DFT results

| Formula | Space group | Functional | Remark | Result |
|---|---|---|---|---|
| Sc2Cr3Si4 | P21/c | r²SCAN | - | unit cell volume 254.2 Å³; number of atoms in the cell 18 |
| intermetallic Zr2TiFe2Cu | I4/mmm | PET-OMat-S (machine-learned potential) | - | volume of the unit cell (24 atoms) 372.4 Å³ |
| MgPb2As2 | C2/m | HSE12s | - | volume of the unit cell 268.2 Å³; number of formula units Z 2 |
| RbCdP (rubidium cadmium phosphide) | P-6m2 | GGA-PBEsol | - | unit-cell volume (3 atoms) 88.30 Å³ |
| Ca2Ni3AlP4 (calcium nickel aluminum phosphide) | P-4m2 | r²SCAN | - | conventional cell volume 149.9 Å³; number of formula units Z 1 |
| CdCN2 | R-3m | r²SCAN | - | volume of the unit cell (hexagonal axes) 159.7 Å³; number of formula units Z 3 |
| RaSnCl6 | R-3 | HSE | - | unit cell volume (hexagonal axes) 678.0 Å³; number of formula units Z 3; volume per atom 28.25 Å³ |
| Bi2O2(SO4) | C2/c | HSE | - | unit-cell volume 478.1 Å³; number of formula units Z 4 |
| MoHfCP | P3m1 | PET-OMAD-S (machine-learned potential) | - | conventional cell volume (4 atoms) 53.63 Å³ |
| Mg5ZnSe2Te4 | P3m1 | r2SCAN0 | - | cell volume V (Z = 1) 358.4 Å³ |
| intermetallic IrFeZn6 | Pmm2 | optPBE-vdW | not the ground state | unit-cell volume 112.7 Å³; number of atoms in the cell 8; volume per atom 14.08 Å³ |
| TaWMo2 | P2/m | GGA-PBE | - | unit cell volume 65.65 Å³; number of formula units Z 1; volume per atom 16.41 Å³ |
| Al2Ga3P2Sb3 | I-4m2 | GGA-PBEsol | - | unit cell volume 502.9 Å³; number of formula units Z 2 |
| SnLa4SbTe2 | P2/m | r²SCAN | - | cell volume V (8 atoms) 281.6 Å³; volume per atom 35.20 Å³ |
| CsAs3O6 | P-1 | HSE | - | unit cell volume (40 atoms) 823.6 Å³ |
| Ti3Al | P63/mmc | r²SCAN | - | cell volume V 132.5 Å³; number of formula units Z 2 |
| VWB2 (vanadium tungsten boride) | Amm2 | PET-OMAD-S (machine-learned potential) | - | unit cell volume (Z = 2) 76.55 Å³ |
| SiGe5Sb8 | Pm | PET-OMat-S (machine-learned potential) | - | volume of the conventional unit cell 444.8 Å³; number of formula units Z 1; volume per atom 31.77 Å³ |
| Ba2Li2AsP | Pmmn | HSE | - | cell volume V (12 atoms) 315.2 Å³ |
| perite (BiPbO2Cl) | - | DFT-LDA | - | volume of the conventional unit cell 367.9 Å³; number of atoms in the cell 20 |
| V3BO | Cmcm | r²SCAN | - | conventional cell volume (20 atoms) 198.0 Å³; volume per atom 9.900 Å³ |
| β-GaSe | P63/mmc | r2SCAN+D4 | - | cell volume V 197.5 Å³; number of formula units Z 4 |
| ordered W0.75Mo0.25 | Immm | SevenNet-l3i5 (machine-learned potential) | - | unit cell volume (8 atoms) 129.1 Å³ |
| HfNb3O8 (hafnium niobium oxide) | P-42m | r²SCAN | - | cell volume (12 atoms) 130.0 Å³ |
| Ca7LaN3 | P3m1 | optB86b-vdW | - | cell volume V 286.1 Å³; number of formula units Z 1 |
| KBa2O6I | Fm-3m | WC | - | cell volume (40 atoms) 646.9 Å³ |
| LaGaO3 (lanthanum gallium oxide) | I4/mcm | r²SCAN | - | volume of the unit cell 235.0 Å³; number of formula units Z 4; volume per atom 11.75 Å³ |
| hcp Sm | P63/mmc | r²SCAN | - | cell volume V (2 atoms) 69.60 Å³ |
| EuFCl | P4/nmm | PBEsol+U | - | unit cell volume (Z = 2) 114.6 Å³; volume per atom 19.09 Å³ |
| intermetallic La2Mg3Ag9 | C222 | r²SCAN | - | unit cell volume (28 atoms) 576.0 Å³ |
| Hg2MgSTeSe | Cm | r2SCAN-L | - | cell volume (Z = 4) 701.5 Å³ |
| In2Pb2Si2O9 | Pna21 | r²SCAN | - | unit cell volume (Z = 4) 860.4 Å³ |